| Crystal | Symmetry | Method | Remark | Result |
|---|---|---|---|---|
| α-BeCl2 | - | PET-MAD (a learned potential that was trained on r2SCAN), at its own relaxed structure and not DFT's | - | volume of the conventional unit cell (Z = 4) 277.8 Å³ |
| SrNi3O4 | R-3c | PBE+U | - | unit-cell volume (hexagonal axes, Z = 6) 585.6 Å³ |
| Cs2TcF6 | P-3m1, No. 164 | DFT-LDA | - | cell volume (9 atoms) 150.7 Å³; volume per atom 16.74 Å³ |
| LaGdCo6B4 | P6/mmm, No. 191 | BEEF-vdW | - | conventional cell volume (12 atoms) 135.9 Å³ |
| BaPbO2 | Pma2, No. 28 | DFT (PBEsol) | - | volume of the unit cell 156.3 Å³; number of atoms in the cell 8 |
| AgCd2BS4 | Pmn21, No. 31 | r2SCAN meta-GGA | - | volume of the conventional unit cell 330.2 Å³; number of atoms in the cell 16; volume per atom 20.64 Å³ |
| CaAgSn2 | P4/nmm | SOGGA | - | unit-cell volume 187.6 Å³; number of formula units Z 2 |
| Rh2PdSn | Fm-3m, No. 225 | DFT (PBEsol) | - | cell volume (16 atoms) 243.7 Å³ |
| 2H-AuAlO2 | P63/mmc, No. 194 | DFT-LDA | - | cell volume V 86.26 Å³; number of atoms in the cell 8 |
| SnHgS2 | P-3m1 | AM05 | - | cell volume V (4 atoms) 112.0 Å³ |
| CuSnZn2O4 | C2/m | DFT (PBE) | - | conventional cell volume (Z = 2) 212.9 Å³; volume per atom 13.30 Å³ |
| FrYO2 | P63/mmc | DFT (PBEsol) | - | cell volume V 149.2 Å³; number of formula units Z 2 |
| SnGe3Se2Te2 | Pm, No. 6 | rev-vdW-DF2 | - | unit-cell volume 214.2 Å³; number of formula units Z 1 |
| w-AlN | - | r2SCAN+D4 | - | cell volume V (4 atoms) 41.28 Å³; volume per atom 10.32 Å³ |
| PbGe4Se3Te2 | I4mm | MACE-MPA-0 (machine-learned potential) | - | unit cell volume (Z = 2) 540.4 Å³ |
| MnNi2 | Fd-3m, No. 227 | r2SCAN+rVV10 | not the ground state | unit-cell volume 285.7 Å³; number of atoms in the cell 24 |